## ZnNb6S8 (P-3, No. 147)
r²SCAN results
shear modulus of elasticity: 61.9 GPa
E-modulus: 152 GPa
Poisson's ratio (μ): 0.23
density ρ: 5.38 g cm⁻³
modulus of hydrostatic compression: 91.5 GPa
universal anisotropy index A^U: 0.21

## C16H17NO4SZn (P21, No. 4)
r²SCAN+rVV10 results
shear modulus of elasticity: 5.3 GPa
E-modulus: 13.9 GPa
Poisson's ratio (μ): 0.31
density ρ: 1.63 g cm⁻³
modulus of hydrostatic compression: 11.2 GPa
universal anisotropy index A^U: 2.1